crystal	space group	system	theory	remark	result
zinc-blende SiGe	-	silicon monovacancy adjacent to tin incorporated on the germanium sublattice, chemically ordered alloy	HSE06	-	(1+/0) CTL above the VBM 0.10 eV; (1+/0) CTL below the CBM 0.99 eV; (0/1-) CTL above the VBM 0.42 eV; (0/1-) CTL below the CBM 0.67 eV; (1-/2-) CTL above the VBM 0.65 eV; (1-/2-) CTL below the CBM 0.44 eV
cubic Hg-Tl compound HgTl	Pm-3m	-	r²SCAN	-	closest Hg–Tl contact distance 3.32 Å
monoclinic La2N2S	C2/c	-	r²SCAN	-	RMS atomic displacement (La, a axis, 298 K) 0.076 Å; root mean square displacement (RMSD) of La along the crystallographic b axis at 298 K 0.077 Å; rms vibrational amplitude of lanthanum in the c direction at 298 K 0.074 Å; RMS atomic displacement (N, a axis, 298 K) 0.091 Å; root mean square displacement (RMSD) of N along the crystallographic b axis at 298 K 0.086 Å; rms vibrational amplitude of nitrogen in the c direction at 298 K 0.085 Å
orthorhombic Sc4ZnSnO (scandium zinc tin oxide)	Cmcm	-	r²SCAN	-	Sc 3d partial density of states at the Fermi level per eV per Sc atom 0.47; Zn 3d partial density of states at the Fermi level per eV per Zn atom 0.008; Sn 5s partial density of states at the Fermi level per eV per Sn atom 0.005; Sn 5p partial density of states at the Fermi level per eV per Sn atom 0.054; O 2p partial density of states at the Fermi level per eV per O atom 0.015
Mo6SbS8	R-3	(11-20) surface, ending in half a plane of S over half a plane of S and Mo	r²SCAN	-	isotropic part of the surface stress tensor (positive for tension) 0.0 N/m
tetragonal Ba2ZnWO6 (barium zinc tungstate)	I4/mmm	at the lattice parameters of Sr2ZnWO6	PBEsol	-	frequency of the lowest Γ-point optical mode (negative values denote imaginary frequencies) 99.57 cm-1; average high-frequency dielectric constant 5.076; directionally averaged long-wavelength refractive index 2.253; birefringence Δn (n_e − n_o) -0.003
tetragonal Y-Ru-In compound Y5RuIn4	P4/mmm	-	r²SCAN	-	formation energy -0.58 eV/atom
MnRh2Te2Se2	C2/m	-	r²SCAN	-	d(log moment)/d(log volume) 0.30; hydrostatic bulk modulus 63.6 GPa
calcium ferrite (CaFe2O4)	-	-	r2SCAN+U	-	magnetic moment per atom 0.00 μB/atom
tetragonal Fr2SnBrCl5	I4mm	-	r2SCAN+rVV10 shifted to the HSE06 gap	-	n_⊥c (λ = 589 nm) 1.81; refractive index along the c axis at 589 nm 1.83
orthorhombic La2(SeO3)3 (lanthanum selenite)	Pnma	lanthanum monovacancy, at the chemical potential limit most favorable to the defect	r2SCAN with HSE06 band edges	further charges may be stable	E_f(q = -1, E_F = E_VBM) 5.01 eV; E_f(q = -3, E_F = E_VBM) 8.88 eV
Au4GaGe	P4/mmm	-	r²SCAN	-	mean Bader effective charge Q_B of Au -0.35 e; mean Bader effective charge Q_B of Ga 0.81 e; mean Bader effective charge Q_B of Ge 0.57 e
hexagonal BaPtAs (barium platinum arsenide)	P-6m2	-	r2SCAN+rVV10	-	hyperbolic window width 0.53 eV; mean interband ε″ (800–2500 nm) 9.2
tetragonal AgInI4 (silver indium iodide)	I-4	-	r2SCAN+rVV10	-	principal EFG component V_zz at the I site 50.1 ×10²¹ V/m²; η of the EFG at I 0.66; absolute value of the nuclear quadrupole coupling constant of iodine 833 MHz; highest ν_NQR(I) 233 MHz
tetragonal Fe-Pd-Pt compound Fe4Pd5Pt4	I4/m	-	r²SCAN	-	Fe-site μ_spin magnitude (incl. SOC) 3.46 μB; Pd-site μ_spin magnitude (incl. SOC) 0.33 μB; Pt-site μ_spin magnitude (incl. SOC) 0.38 μB; total spin magnetic moment with spin-orbit coupling 16.52 μB per formula unit
cubic Sc3S4 (scandium sulfide)	Pm-3m	-	r²SCAN	-	mass per unit volume 3.18 g/cc; energy relative to the most stable decomposition products 115 meV per atom; energy of cohesion 5.52 eV/atom; DOS at the Fermi level 0.22 per eV per atom
monoclinic SnSi2O6	C2/c	-	r²SCAN	-	high-frequency dielectric constant 2.90; min ω_opt(Γ) 126 cm-1; highest zone-centre phonon wavenumber with the longitudinal-optical (LO) correction 1210 cm-1
tetragonal Ni-Pd-Zn compound NiPd4Zn	P4/mmm	-	r²SCAN	-	magnetic moment per atom 0.00 μB/atom
MgNi2Zn	I4/mmm	-	r²SCAN	-	ε_2^inter(0.5 eV) 29; ε_2^inter(0.75 eV) 28; ε_2^inter(1 eV) 26; ε_2^inter(1.25 eV) 23; ε_2^inter(1.5 eV) 20; ε_2^inter(2 eV) 13
rhombohedral InSbO3(11-20)	R3m	film 11.9 angstroms in thickness	TASK	doubtful: the cells may differ in a second way, such as a distortion that only some of them made, so their differences needn't come from the stated change	conduction band minimum below the vacuum level 2.81 eV
MgFeIr6	P4/mmm	-	r²SCAN	-	atomic volume 14.1 A^3/atom
orthorhombic Ba-Sr-Cu compound BaSr2Cu4	Immm	-	LDA	-	DOS near E_F (about ±0.2 eV) 0.522 states/eV per atom
monoclinic CaAlPaO5 (calcium aluminum protactinium oxide)	C2/c	-	r2SCAN shifted to the HSE06 gap	-	energy at which direct absorption first reaches 1 per micrometre 5.67 eV; calculated E_onset − E_g 0.23 eV; energy at which direct absorption first reaches 10 per micrometre 6.12 eV; optical absorption coefficient for vertical transitions at a wavelength of 589 nm 0.00 per μm; ideal solar cell efficiency for a 0.5 μm thick absorber with direct absorption only 0.0 %
PbC2O4·2H2O	Pnma	-	r2SCAN+rVV10	-	number of 2p electrons per carbon atom in filled states 1.9; VBM-referenced center of mass of the occupied C 2p partial DOS -6.89 eV; number of 2p electrons per oxygen atom in filled states 4.8; VBM-referenced center of mass of the occupied O 2p partial DOS -4.00 eV